Calculated properties

Calculations on B2NAs (space group P-4m2, #115) with PBEsol yield a unit cell volume (4 atoms) of 37.82 Å³. With PBEsol, we obtain for Rh2NiSb (space group I4/mmm) a unit cell volume of 113.1 Å³, a number of atoms in the cell of 8 and a volume per atom of 14.14 Å³. With r2SCAN+U, we obtain for UO2Cl2 (space group Pnma, #62) a unit cell volume of 432.8 Å³, a number of atoms in the cell of 20 and a volume per atom of 21.64 Å³. Calculations on Mg4SSe3 (space group R3m, #160) with LDA yield a unit cell volume (hexagonal axes) of 588.1 Å³ and a number of formula units Z of 3. Calculations on PdK2Te2 (space group Immm, #71) with r2SCAN+rVV10 yield a unit cell volume of 319.4 Å³ and a number of formula units Z of 2. With r2SCAN, we obtain for Hf2In (space group I4/mcm) a unit cell volume of 267.4 Å³ and a number of formula units Z of 4. With MS-B86bl, we obtain for HfCr2 (space group Fd-3m) a unit cell volume (Z = 8) of 346.1 Å³. Calculations on Fe2ErSi2 (space group I4/mmm, #139) with SevenNet-l3i5 (machine-learned potential) yield a unit cell volume (10 atoms) of 147.6 Å³ and a volume per atom of 14.76 Å³.